Within DFT-HSE06, C16H10N2O3 (P-1) is found to have a theoretical band gap of 4.01 eV. Within DFT-PBEsol, AlCdCuSe3 (Cm) is found to have a theoretical smallest direct gap of 0.213 eV.